Simulation summary

Formula  Space group  Method  Result
monoclinic ordered Hf$_{0.25}$Ti$_{2.75}$N$_4$  No. 6  DFT-PBEsol  theoretical band-gap energy 0.15 eV
orthorhombic AsOF  No. 33  r2SCAN+rVV10  bulk modulus K 12 GPa